Calculated properties

Task: estimate the DFT (r2SCAN) result for Al₂TaO₅ (space group R3̄m, No. 166).
Answer: D_calc 5.54 g/cc, energy above the lowest-energy combination of other phases 350 meV/atom, cohesive energy 6.48 eV per atom and D(E_F) 0.23 per eV per atom

Q: What does r2SCAN+U give for AlMo₅O₉ (space group P2/c, No. 13)?
A: The D_calc is 6.47 g/cc and the energy above the lowest-energy combination of other phases is 79 meV/atom.

Q: What does r2SCANh give for CeSc(BH4)6 (space group Fm-3)?
A: The D_calc is 1.38 g/cc and the energy above the lowest-energy combination of other phases is -31 meV/atom.

Q: What does DFT (r2SCAN) give for CrNi (space group P4/mmm, No. 123)?
A: The D_calc is 8.534 g/cc, the nearest-neighbor distance averaged over all atoms is 2.404 angstrom, the lattice constant a is 2.404 angstrom, the unit-cell edge length c is 3.728 angstrom and the average Cr-site bond length (12 nearest neighbors) is 2.483 angstrom.

Task: estimate the DFT (r2SCAN) result for NpCu₂Ge₂ (space group I4/mmm, No. 139).
Answer: D_calc 9.85 g/cc

Task: estimate the DFT (r2SCAN) result for iron-cobalt-boron glass (70 at.% Fe, 10 at.% Co and 20 at.% B) (remark: a learned potential made the glass).
Answer: material density 7.47 g/cc

Q: What does r2SCAN+rVV10 give for AgHg₂AlSe₄ (space group I4̄2m, No. 121)?
A: The D_calc is 6.66 g/cc, the energy above the lowest-energy combination of other phases is 17 meV/atom and the cohesive energy is 2.85 eV per atom.

Task: estimate the DFT (r2SCAN) result for Tb₆FeSb₂ (space group P6̄2m, No. 189).
Answer: D_calc 8.44 g/cc and D(E_F) 0.75 per eV per atom